Computed values

Formula; Space group; Theory; Result
Ca2TiRh3; R-3m, #166; PET-OMat-S (machine-learned potential); "cell volume (hexagonal axes) 335.0 Å³; number of atoms in the cell 18; volume per atom 18.61 Å³"
Hf2Ti2In2AlGa; Pmm2, #25; GGA-PBEsol; "unit cell volume 290.7 Å³; number of formula units Z 2"
Hf2CO2; P-3m1; r2SCAN meta-GGA; "cell volume V 58.30 Å³; number of formula units Z 1; volume per atom 11.66 Å³"
Cd3BeSe2Te2; P3m1, #156; GGA-PBE; "volume of the conventional unit cell 234.6 Å³; number of formula units Z 1; volume per atom 29.32 Å³"
La4Pd4Zn3Sn; Pm, #6; HSE06 hybrid DFT; volume of the conventional unit cell (12 atoms) 268.9 Å³
LaCuAs; P63/mmc, #194; r2SCAN meta-GGA; cell volume (Z = 2) 128.9 Å³
TiCr2SiC4; P3m1, #156; r2SCAN meta-GGA; "volume of the unit cell 87.08 Å³; number of atoms in the cell 8; volume per atom 10.88 Å³"
Bi3GeVMoO12; P1, #1; r2SCAN meta-GGA; "conventional cell volume 242.1 Å³; number of formula units Z 1"
ScIn2AlN4; I-4; GGA-PBEsol; "unit cell volume 220.0 Å³; number of formula units Z 2"
Tl2In2IClBr2; P4mm, #99; GGA-PBE; volume of the unit cell (8 atoms) 280.6 Å³
HgAsP; P3m1, #156; PET-OMAD-S (machine-learned potential); unit cell volume (3 atoms) 68.09 Å³
ZrFe5Si3; P63/m, #176; r2SCAN meta-GGA; "unit cell volume 703.6 Å³; number of formula units Z 6"
Cs5AuI4; I4/mmm, #139; r2SCAN+D3(BJ)-ATM; conventional cell volume (Z = 2) 1117 Å³
VClF2; C2/c, #15; r2SCAN+U; "unit-cell volume 276.3 Å³; number of formula units Z 4; volume per atom 17.27 Å³"
SiO2; P6422; PET-OMAD-S (machine-learned potential); "unit cell volume 124.7 Å³; number of atoms in the cell 9"
In6As5P; P31m, #157; GFN1-xTB (tight binding); unit cell volume (12 atoms) 333.4 Å³
AcCoNi2; R-3m; GGA-PBEsol; "unit cell volume (hexagonal axes, 12 atoms) 212.8 Å³; volume per atom 17.73 Å³"
In2Al3AsP4; R3m; GGA-PBEsol; "volume of the unit cell (hexagonal axes, 30 atoms) 684.5 Å³; volume per atom 22.82 Å³"
Sn9Si7; P3m1; r2SCAN meta-GGA; "conventional cell volume 449.1 Å³; number of formula units Z 1; volume per atom 28.07 Å³"
BaSr3Ag8As8; I4/mmm; PET-OMAD-S (machine-learned potential); "unit cell volume 873.8 Å³; number of atoms in the cell 40"
VPd2Ag; Fmmm, #69; GGA-PBEsol; "unit cell volume (Z = 4) 234.2 Å³; volume per atom 14.64 Å³"
ZrAgGe2; P4/nmm, #129; SevenNet-l3i5 (machine-learned potential); unit cell volume (8 atoms) 148.9 Å³
Ga2Te5; I4/m; HSE06 hybrid DFT; "cell volume 454.3 Å³; number of formula units Z 2; volume per atom 32.45 Å³"
GdAlH6; R-3m, #166; r2SCAN meta-GGA; "conventional cell volume (hexagonal axes) 206.3 Å³; number of atoms in the cell 24; volume per atom 8.598 Å³"
1T-Nb2CS2; -; r2SCAN+D3(BJ); cell volume V (5 atoms) 79.43 Å³
V5Mn6Ge; Cmmm, #65; PET-OMat-S (machine-learned potential); "cell volume 285.8 Å³; number of formula units Z 2"
CdGeN2; I-42d, #122; PET-MAD-S 1.6 (machine-learned potential); "conventional cell volume 209.1 Å³; number of atoms in the cell 16; volume per atom 13.07 Å³"
Mg5Pt6Al; Immm, #71; r2SCAN+rVV10; "unit-cell volume 361.4 Å³; number of formula units Z 2"
Pd9NiAg2; P4/mmm, #123; MACE-MPA-0 (machine-learned potential); "unit cell volume 186.1 Å³; number of formula units Z 1; volume per atom 15.51 Å³"
BiRhRuO6; P4mm, #99; r2SCAN+rVV10; "unit-cell volume 114.1 Å³; number of atoms in the cell 9; volume per atom 12.68 Å³"
Zr4Ta3TiGe4; I-42m, #121; PET-MAD-S 1.6 (machine-learned potential); "cell volume 446.5 Å³; number of formula units Z 2"
Ag4Zn2Si2Se3S5; P1, #1; PET-OMat-S+D3(BJ) (machine-learned potential); "volume of the conventional unit cell 345.7 Å³; number of formula units Z 1"